Simulation summary

Q: What does r²SCAN+rVV10 with HSE06 band edges give for R-3c Fe2O3(0001) on Fm-3m GeTe(111)?
A: The VBO (film − the substrate) is -2.38 eV and the CBO (film − the substrate) is 0.78 eV.